La2MgGa7 in P-4m2; r2SCAN (remark: metallic, and in good metals electrons carry most of the heat); electron thermal conductivity k_e at 300 K (WF law) 16 W m-1 K-1; bulk-to-shear modulus ratio 2.46; longitudinal wave speed c_L 4.12 km/s; shear sound velocity 2.12 km/s; average speed of sound 2.37 km/s; Debye temperature 257 K; minimum lattice thermal conductivity κ_min 0.62 W m-1 K-1
Mg6Pt2In in Immm; r2SCAN; reflectivity (450 nm) 68 %; reflectivity (550 nm) 76 %; reflectivity (633 nm) 77 %; reflectivity (650 nm) 77 %
RbNiCl3 in P63/mmc, at 300 K; r2SCAN+U; median speed of the phonons responsible for heat conduction along the hardest heat-flow direction 1.5 km/s; κ-weighted median phonon lifetime for transport along the least conductive direction 3.0 ps
K2AcLaSe4 in P2/m; PBEsol; formation energy from the elements -1.79 eV/atom
Pb2CrF6 in P-1; r2SCAN+U; magnitude of the Cr spin magnetic moment with spin-orbit coupling 3.08 μ_B
In3GaAlSb5 in Imm2; HSE06; theoretical width of the largest electronic gap close to E_F 0.591 eV; theoretical E_LUMO − E_HOMO 0.591 eV
Co10AlB3 in Fm-3m; r2SCAN; density of states at the Fermi level 0.92 per eV per atom
Mg3Co2P2 in Cmcm; r2SCAN; magnetic moment per atom 0.00 μ_B/atom